Simulation summary

Crystal; Symmetry; Method; Remark; Result; expt.
Ca2ZnRhO6; P21/c; HSE06; -; calculated least direct gap 1.35 eV; -
BaFeTeO6; P312; r2SCAN+U; -; "calculated least direct gap 0.50 eV; calculated band gap with spin-orbit coupling 0.41 eV"; -
Li2HgSiTe4; I-42m; HSE06; -; "calculated least direct gap 1.62 eV; calculated band gap with spin-orbit coupling 1.33 eV; calculated least direct gap with spin-orbit coupling 1.33 eV"; -
Bi2TeSI2; Pm; HSE06; -; "calculated least direct gap 2.14 eV; calculated band gap with spin-orbit coupling 0.87 eV; calculated least direct gap with spin-orbit coupling 1.03 eV"; -
CsMoO(P2O7); P21/c; r2SCAN+U; -; calculated least direct gap 2.68 eV; -
K2Ca3Br8; C2/m; HSE06; -; "calculated least direct gap 5.95 eV; calculated band gap with spin-orbit coupling 5.79 eV"; -
C12As4N12BrF31; P1; HSE06+D3; -; "calculated least direct gap 4.93 eV; density 2.51 g/cm³"; -
CaV4O10; Pmm2; HSE06; -; calculated least direct gap 1.69 eV; -
TlCl; Pm-3m; SCAN; -; calculated least direct gap 2.45 eV; smallest direct gap = 3.42 eV
Tb2S3 (terbium(III) sulfide); Pnma; HSE06; 4f levels left out; calculated least direct gap 1.32 eV; -
Y(NH3)Br3; P-1; HSE06; -; "calculated least direct gap 5.02 eV; calculated band gap with spin-orbit coupling 4.93 eV"; -
C10H11N3O; Cc; HSE06; -; "calculated least direct gap 3.37 eV; calculated band gap with spin-orbit coupling 3.37 eV"; -
Ca2LaAgF8; I4/mmm; HSE06; -; calculated least direct gap 5.69 eV; -
C12H22O4; P-1; HSE06; -; "calculated least direct gap 6.86 eV; calculated band gap with spin-orbit coupling 6.86 eV"; -
Cs2AgF4; Cmce; HSE06; -; calculated least direct gap 2.88 eV; -
CsFeScTe3; P21/m; HSE06; -; "calculated least direct gap 1.08 eV; calculated band gap with spin-orbit coupling 1.02 eV"; -
SnGe3O8; Cmmm; HSE06; -; "calculated least direct gap 3.27 eV; calculated band gap with spin-orbit coupling 3.27 eV"; -
RbZn2(SeO3)2(OH); P-1; HSE06; -; "calculated least direct gap 5.95 eV; calculated band gap with spin-orbit coupling 5.81 eV"; -
YSc2N3; P-3m1; HSE06; -; "calculated least direct gap 1.76 eV; density 4.94 g/cm³; energy above competing phases 54 meV/atom"; -
K3Cr(CN)6; P21/c; HSE06; -; calculated least direct gap 5.38 eV; -
Ag2Ni3Cl8; C2/m; HSE06; -; calculated least direct gap 3.57 eV; -
Ba2CuTeO6; C2/m; r2SCAN+rVV10; -; calculated least direct gap 1.14 eV; -
rock-salt CrN; Fm-3m; HSE06; -; calculated least direct gap 1.87 eV; -
RbAgO2; Cmcm; HSE06; -; "calculated least direct gap 3.16 eV; calculated band gap with spin-orbit coupling 2.75 eV"; -